DFT results

When PbSrO2 (Pmc21) is calculated with DFT-LDA, the directionally averaged hole effective mass (harmonic mean) is 0.288 m_0 and the highest Gamma-point phonon wavenumber of the calculated cell is 348.6 1/cm.

We ran r²SCAN with HSE06's shift on a-Se55As32Sn13 (remark: a learned potential made the glass) and found that its refractive index at 1550 nm is 3.222.

When RuCoSr2O6 (C2/m) is calculated with r²SCAN+U, the energy above hull (E_hull) is 0.0 meV/atom and the mass per unit volume is 5.98 g cm⁻³.

When NbMnSe3 (P21/m) (cell parameters taken from MnVSe3) is calculated with HISS, the magnetic moment is 0.0 μB per atom.

When electrons in AgSnSbS4 (Imma) is calculated with r²SCAN + spin-orbit coupling (remark: The undoped crystal's own electrons and holes change the coefficient by 10 μV/K or more up to 10¹⁹ per cm³ at 300 K, up to 10²⁰ at 600 K and up to 10²⁰ at 900 K, and the second set's often at heavier doping and lower temperature too. Those values hang on the gap, and on giving electrons and holes the same relaxation time. r2SCAN usually makes a gap too narrow. HSE06 gives these bands a gap of 0.43 eV), the thermopower S with 1e+18 carriers/cm³ at 300 K is -65 uV/K, the thermopower S with 1e+19 carriers/cm³ at 300 K is -113 uV/K and the thermopower S with 1e+20 carriers/cm³ at 300 K is -75 uV/K.

We ran r²SCAN on SrLiSbS3 (P21/c) and found that its phonon free energy at 50 K is 33 meV/atom, its phonon free energy at 100 K is 29 meV/atom, its phonon free energy at 200 K is 10 meV/atom, its phonon free energy at 298 K is -19 meV/atom, its phonon free energy at 600 K is -152 meV/atom and its phonon free energy at 1000 K is -386 meV/atom.

When C14H14ClNO5 (P21) is calculated with r²SCAN+rVV10, the electron effective mass is 18.00 m_0.

We ran r²SCAN on AgZn2AlTe4 (I-4) and found that its bulk modulus B is 49 GPa.

When SrBi3 (C2/m) is calculated with r²SCAN+rVV10, the C_abs/V of a small sphere in water (400–700 nm) is 13 μm²/μm³ and the C_abs/V of a small sphere in water (700–1350 nm) is 3.8 μm²/μm³.

When MgHf3N4 (Pm-3m) is calculated with PET-MAD-S 1.6 (machine-learned potential), the v_L (polycrystal) is 6.483 km/s, the transverse sound velocity v_t of the polycrystalline aggregate is 3.923 km/s and the Debye characteristic temperature from elastic data is 575.5 K.

When a crystalline TaTiC2 gate on amorphous ZrO2, with 7 O/nm² at the interface is calculated with r²SCAN (remark: a learned potential made the glass), the vacuum work function of the electrode cleaved from the insulator is 5.330 eV.

When La4SbPTe2 (P2/m) is calculated with r²SCAN+rVV10, the interband contribution to ε_2 at 3 eV is 7.7 and the interband contribution to ε_2 at 5 eV is 8.3.

When CoFeMn2 (P4/mmm) is calculated with r²SCAN, the mass per unit volume is 7.69 g cm⁻³, the energy above the convex hull of competing phases is 166 meV/atom, the E_coh per atom is 3.97 eV/atom and the DOS at E_F is 0.51 per eV per atom.

When HgCo2Gd2 (Cmmm) is calculated with r²SCAN, the gadolinium electric field gradient (V_zz) is -7.77 ×10²¹ V/m², the Gd quadrupolar asymmetry parameter η_Q is 0.44, the absolute value of eQV_zz/h at the gadolinium nucleus is 239 MHz, the highest nuclear quadrupole resonance frequency of gadolinium is 123 MHz, the cobalt electric field gradient (V_zz) is -3.34 ×10²¹ V/m² and the Co quadrupolar asymmetry parameter η_Q is 0.08.

We ran HSE on C at a substitutional site next to O at an interstitial site in diamond-cubic Ge (remark: shallow levels aren't counted) and found that its only stable charge state is 0 e.

We ran r²SCAN with HSE06 band edges on C replacing P in Pt2BaP3 (P21/c) (4e Wyckoff site, (x, y, z) = (0.46, 0.15, 0.17)) (remark: further charges may be stable) and found that its trap level E_t − E_v (1-/1+) is 0.34 eV and its trap depth E_c − E_t (1-/1+) is 0.13 eV.